[r2SCAN+rVV10] CsBiCdI6 in P312, No. 149: Cs 5p orbital occupancy per atom = 6.0, centroid of the occupied Cs 5p PDOS (E_VBM = 0) = -7.19 eV, Bi 6s orbital occupancy per atom = 2.0, centroid of the occupied Bi 6s PDOS (E_VBM = 0) = -9.83 eV, Bi 6p orbital occupancy per atom = 2.3, Cd 4d orbital occupancy per atom = 10
[r2SCAN+U+rVV10] HgNi5Br12 in C2/m: Hg 5d orbital occupancy per atom = 10, centroid of the occupied Hg 5d PDOS (E_VBM = 0) = -5.82 eV, Ni 3d orbital occupancy per atom = 8.3, centroid of the occupied Ni 3d PDOS (E_VBM = 0) = -3.55 eV, Br 4p orbital occupancy per atom = 5.5, centroid of the occupied Br 4p PDOS (E_VBM = 0) = -2.17 eV
[r²SCAN] PrPdSn in P-62m, No. 189: Sn 5p orbital occupancy per atom = 2.8, centre of gravity of the occupied Sn 5p states with respect to the Fermi energy = -2.67 eV
[r²SCAN] Hf2ON2 in P1: Hf 5d orbital occupancy per atom = 1.9, centroid of the occupied Hf 5d PDOS (E_VBM = 0) = -3.42 eV, O 2p orbital occupancy per atom = 5.0, centroid of the occupied O 2p PDOS (E_VBM = 0) = -4.22 eV, N 2p orbital occupancy per atom = 4.2, centroid of the occupied N 2p PDOS (E_VBM = 0) = -2.27 eV
[r²SCAN] BaAlPaO5 in C2/c, No. 15: Pa 5f orbital occupancy per atom = 1.5, centroid of the occupied Pa 5f PDOS (E_VBM = 0) = -1.55 eV, O 2p orbital occupancy per atom = 4.9, centroid of the occupied O 2p PDOS (E_VBM = 0) = -1.68 eV
[r²SCAN] MgIr4Si6 in I-42m, No. 121: Ir 5d orbital occupancy per atom = 8.1, centre of gravity of the occupied Ir 5d states with respect to the Fermi energy = -4.22 eV, Si 3p orbital occupancy per atom = 2.7, centre of gravity of the occupied Si 3p states with respect to the Fermi energy = -4.50 eV
[r²SCAN] NaLiSc2F8 in Cmmm, No. 65: Sc 3d orbital occupancy per atom = 1.0, centroid of the occupied Sc 3d PDOS (E_VBM = 0) = -2.13 eV, F 2p orbital occupancy per atom = 5.6, centroid of the occupied F 2p PDOS (E_VBM = 0) = -1.32 eV
[r2SCAN+U] KNp(SO4)2 in P-1: S 3p orbital occupancy per atom = 1.2, centroid of the occupied S 3p PDOS (E_VBM = 0) = -8.23 eV, O 2p orbital occupancy per atom = 4.8, centroid of the occupied O 2p PDOS (E_VBM = 0) = -4.90 eV
[r2SCAN+rVV10] Na4PbGe2Te6 in C2: Te 5s orbital occupancy per atom = 1.8, centroid of the occupied Te 5s PDOS (E_VBM = 0) = -10.41 eV, Te 5p orbital occupancy per atom = 4.7, centroid of the occupied Te 5p PDOS (E_VBM = 0) = -1.75 eV
[r2SCAN+rVV10] K2BiSbS4 in P2/m, No. 10: K 3p orbital occupancy per atom = 6.0, centroid of the occupied K 3p PDOS (E_VBM = 0) = -13.45 eV, Bi 6s orbital occupancy per atom = 2.0, centroid of the occupied Bi 6s PDOS (E_VBM = 0) = -9.84 eV, Bi 6p orbital occupancy per atom = 2.1, Sb 5s orbital occupancy per atom = 2.0
[r2SCAN+U] CoVO4 in Cmcm: Co 3d orbital occupancy per atom = 7.1, centroid of the occupied Co 3d PDOS (E_VBM = 0) = -2.28 eV, V 3d orbital occupancy per atom = 2.9, centroid of the occupied V 3d PDOS (E_VBM = 0) = -3.49 eV, O 2p orbital occupancy per atom = 4.8, centroid of the occupied O 2p PDOS (E_VBM = 0) = -3.01 eV
[r2SCAN+rVV10] Ba5Pb2I2 in Cmce, No. 64: Ba 5p orbital occupancy per atom = 6.0, centroid of the occupied Ba 5p PDOS (E_VBM = 0) = -14.58 eV, Pb 6s orbital occupancy per atom = 1.8, centroid of the occupied Pb 6s PDOS (E_VBM = 0) = -7.87 eV, Pb 6p orbital occupancy per atom = 4.4, centroid of the occupied Pb 6p PDOS (E_VBM = 0) = -1.04 eV
[r²SCAN] Y12Ni6Au in Im-3: Y 4d orbital occupancy per atom = 2.1, centre of gravity of the occupied Y 4d states with respect to the Fermi energy = -1.51 eV, Ni 3d orbital occupancy per atom = 8.9, centre of gravity of the occupied Ni 3d states with respect to the Fermi energy = -2.02 eV, Au 5d orbital occupancy per atom = 9.6, centre of gravity of the occupied Au 5d states with respect to the Fermi energy = -4.39 eV
[r2SCAN+rVV10] Cs4GeS4 in P4_2/nmc, No. 137: Cs 5p orbital occupancy per atom = 6.0, centroid of the occupied Cs 5p PDOS (E_VBM = 0) = -7.93 eV, Ge 4s orbital occupancy per atom = 1.2, centroid of the occupied Ge 4s PDOS (E_VBM = 0) = -9.38 eV, Ge 4p orbital occupancy per atom = 2.3, S 3p orbital occupancy per atom = 5.0
[r²SCAN] W2Cr in I4/mmm, No. 139: W 5d orbital occupancy per atom = 4.9, centre of gravity of the occupied W 5d states with respect to the Fermi energy = -3.17 eV, Cr 3d orbital occupancy per atom = 5.2, centre of gravity of the occupied Cr 3d states with respect to the Fermi energy = -2.42 eV
[r²SCAN] SrCoZr2N4 in Cmcm, No. 63: Co 3d orbital occupancy per atom = 7.3, centroid of the occupied Co 3d PDOS (E_VBM = 0) = -2.87 eV, Zr 4d orbital occupancy per atom = 2.2, centroid of the occupied Zr 4d PDOS (E_VBM = 0) = -3.72 eV, N 2p orbital occupancy per atom = 4.3, centroid of the occupied N 2p PDOS (E_VBM = 0) = -3.48 eV
[r²SCAN] InSn4 in Immm, No. 71: Sn 5p orbital occupancy per atom = 2.2, centre of gravity of the occupied Sn 5p states with respect to the Fermi energy = -3.33 eV
[r²SCAN] RbLaCr2O8 in P4/nnc, No. 126: Rb 4p orbital occupancy per atom = 6.0, centroid of the occupied Rb 4p PDOS (E_VBM = 0) = -8.59 eV, La 5d orbital occupancy per atom = 1.0, centroid of the occupied La 5d PDOS (E_VBM = 0) = -2.97 eV, La 4f orbital occupancy per atom = 0.2, centroid of the occupied La 4f PDOS (E_VBM = 0) = -1.86 eV
[r2SCAN+U] NaSr3UO6 in R-3c: U 6d orbital occupancy per atom = 1.7, centroid of the occupied U 6d PDOS (E_VBM = 0) = -3.99 eV, U 5f orbital occupancy per atom = 2.7, centroid of the occupied U 5f PDOS (E_VBM = 0) = -1.66 eV, O 2p orbital occupancy per atom = 5.0, centroid of the occupied O 2p PDOS (E_VBM = 0) = -2.86 eV
[r²SCAN] AgZn2AlO4 in I-42m: O 2p orbital occupancy per atom = 5.3, centroid of the occupied O 2p PDOS (E_VBM = 0) = -3.63 eV
[r²SCAN] LaMgPd2Ga in I-4m2, No. 119: Ga 4s orbital occupancy per atom = 1.4, centre of gravity of the occupied Ga 4s states with respect to the Fermi energy = -6.55 eV, Ga 4p orbital occupancy per atom = 2.5, centre of gravity of the occupied Ga 4p states with respect to the Fermi energy = -2.85 eV
[r²SCAN] Ca2InRuO6 in C2/m: In 5s orbital occupancy per atom = 0.5, centroid of the occupied In 5s PDOS (E_VBM = 0) = -6.11 eV, In 5p orbital occupancy per atom = 0.7, centroid of the occupied In 5p PDOS (E_VBM = 0) = -4.17 eV, Ru 4d orbital occupancy per atom = 5.5, centroid of the occupied Ru 4d PDOS (E_VBM = 0) = -4.25 eV
[r2SCAN+U+rVV10] Rb2AgCrCl6 in Fm-3m, No. 225: Cl 3p orbital occupancy per atom = 5.6, centroid of the occupied Cl 3p PDOS (E_VBM = 0) = -2.11 eV
[r2SCAN+U] Zn3Mn2Ta4O16 in P1, No. 1: O 2p orbital occupancy per atom = 5.0, centroid of the occupied O 2p PDOS (E_VBM = 0) = -2.98 eV